First-principles data

## Ca2CdP2 [Cmc21]
r²SCAN with independent particles and HSE06's gap, where absorption reaches 1 per μm results
threshold energy hν for an absorption coefficient of 1 per micron: 2.24 eV

## AgMgHgAlO4 [#10]
r²SCAN with independent particles and HSE06's gap, where absorption reaches 1 per μm results
remark: by direct transitions alone, 0.29 eV above the indirect gap
threshold energy hν for an absorption coefficient of 1 per micron: 2.65 eV

## ScV2O6 [#8]
r²SCAN+U with independent particles and r²SCAN+U's gap, where absorption reaches 1 per μm results
remark: by direct transitions alone, 0.05 eV above the indirect gap
threshold energy hν for an absorption coefficient of 1 per micron: 0.70 eV